DFT results

Ba₄Zn₂O (No. 123) / DFT-r2SCAN / E_form -0.9 eV atom⁻¹
MgGeSb₂O₈ (No. 12) / r2SCAN+D3(BJ)-ATM / E_form -1.6 eV atom⁻¹
LaAg₂SbSe₄ (No. 74) / r2SCAN+rVV10 / E_form -0.8 eV atom⁻¹
C₂H₃N₃S (No. 14) / r2SCAN+rVV10 / E_form 0.0 eV atom⁻¹
L12 ZrRh₃ / vdW-DF3-opt2 / E_form -0.7 eV atom⁻¹
Ni3Pd4Cu2 (C2/m) / DFT-r2SCAN / E_form 0.0 eV atom⁻¹
CaAl₁.₅Lu₀.₅O₄ (No. 62), random substitutional alloy / DFT-r2SCAN / E_form -3.3 eV atom⁻¹
Sr₂Ag₄Zn₃Sn (No. 115) / DFT-r2SCAN / E_form -0.2 eV atom⁻¹
CH7F5N4Zr (Pnma) / r2SCAN+rVV10 / E_form -1.5 eV atom⁻¹
copper antimony ditelluride (No. 65) / DFT-PBEsol / E_form 0.1 eV atom⁻¹
V3Co2 (P4/mmm) / PET-OMat-S (machine-learned potential) / E_form -0.1 eV atom⁻¹
BaSrZr₂SeS₅ (No. 26) / r2SCANh / E_form -2.1 eV atom⁻¹